DFT results

- trigonal NbSi3C4 (P3m1, no. 156): GFN1-xTB (tight binding) unit cell volume (16 atoms) 190.9 Å³
- cubic copper nitride: GGA-PBEsol unit cell volume (Z = 1) 54.26 Å³
- Mg3Ga2Al2B8 (P-3m1): r2SCAN meta-GGA cell volume 159.9 Å³, number of formula units Z 1
- trigonal LiInRuH6 (P312, no. 149): PET-OMat-S (machine-learned potential) unit cell volume (9 atoms) 90.11 Å³